Computed values

When Sc2TlN (P63/mmc) is calculated with r²SCAN, the cell volume V (Z = 2) is 138.2 Å³.

When post-perovskite CoF3Na is calculated with r²SCAN+U, the cell volume V (20 atoms) is 227.8 Å³ and the volume per atom is 11.39 Å³.